Ba2RuNbO6 (P4/mmm, no. 123) was studied in MACE-MPA-0 (machine-learned potential), where its volume of the conventional unit cell equals 140.4 Å³ and its number of formula units Z equals 1.
Rb4SnSeCl4 (P21/m) was studied in r2SCAN+rVV10, where its volume of the unit cell (20 atoms) equals 679.0 Å³ and its volume per atom equals 33.95 Å³.
Within WC, AgCuGe2 (P-3m1, no. 164) is found to have a unit cell volume (Z = 1) of 68.68 Å³ and a volume per atom of 17.17 Å³.
Within r²SCAN, Pt3AgO (Pmmm, no. 47) is found to have a volume of the unit cell (40 atoms) of 597.6 Å³ and a volume per atom of 14.94 Å³.
Within revTPSS, MgCa2Pt2 (Immm, no. 71) is found to have a unit cell volume (Z = 2) of 218.2 Å³.
Fe3MoO6 (P2_1, no. 4) was studied in r2SCAN+U, where its unit cell volume equals 448.0 Å³, its number of atoms in the cell equals 40 and its volume per atom equals 11.20 Å³.
WFe3Si2 (P4/mmm, no. 123) was studied in HSE12, where its unit cell volume equals 64.69 Å³ and its number of formula units Z equals 1.
Ta5V2 (R-3m, no. 166) was studied in r²SCAN, where its cell volume V (hexagonal axes, 21 atoms) equals 352.6 Å³.
ScRuNiIn (F-43m, no. 216) was studied in PET-OMat-S (machine-learned potential), where its cell volume (16 atoms) equals 257.6 Å³.
Within r²SCAN, L12-ordered CoNi3 is found to have a volume of the conventional unit cell (Z = 1) of 42.60 Å³.
W2MoSe6 (P-6m2, no. 187) was studied in r2SCAN+rVV10, where its volume of the unit cell (Z = 1) equals 191.5 Å³.
Sc3S2 (R-3m, no. 166) was studied in r²SCAN, where its volume of the conventional unit cell (hexagonal axes, 15 atoms) equals 293.9 Å³.
Within r²SCAN, ScPd2Cu (Fm-3m, no. 225) is found to have a cell volume V of 244.0 Å³, a number of formula units Z of 4 and a volume per atom of 15.25 Å³.
Within HSE, TaVPd2 (P4mm, no. 99) is found to have a unit cell volume (Z = 1) of 60.79 Å³.
AgCuAlF6 (P-31c) was studied in r²SCAN, where its volume of the unit cell equals 235.1 Å³, its number of atoms in the cell equals 18 and its volume per atom equals 13.06 Å³.
SnCdS2 (C2) was studied in TM (remark: doubtful: it relaxed to a cell whose proportions differ from the given one's by over 8%), where its cell volume V equals 176.3 Å³ and its number of formula units Z equals 2.
ScMn6Ge4Sb2 (P6/mmm, no. 191) was studied in r²SCAN, where its volume of the unit cell (Z = 1) equals 209.3 Å³ and its volume per atom equals 16.10 Å³.
Within MACE-MPA-0+D3(BJ) (machine-learned potential), w-BN is found to have a cell volume of 23.08 Å³, a number of atoms in the cell of 4 and a volume per atom of 5.770 Å³.
MnCoPtAl (F-43m, no. 216) was studied in HSE, where its conventional cell volume equals 217.9 Å³, its number of formula units Z equals 4 and its volume per atom equals 13.62 Å³.
Within GGA-PBEsol, CoO2H (Pnnm, no. 58) is found to have a unit-cell volume (8 atoms) of 53.68 Å³.
KCaSiO3(OH) (P21) was studied in r2SCANh, where its unit cell volume (Z = 2) equals 201.8 Å³.
Within vdW-DF-C09, AuSbSn (P4/nmm) is found to have a unit-cell volume (6 atoms) of 148.1 Å³.
Ni4Ga4SiGe (C2/m) was studied in r²SCAN, where its unit-cell volume equals 266.8 Å³ and its number of atoms in the cell equals 20.
YCoOsGe2 (I-4m2, no. 119) was studied in MACE-MPA-0 (machine-learned potential), where its unit-cell volume equals 171.2 Å³, its number of formula units Z equals 2 and its volume per atom equals 17.12 Å³.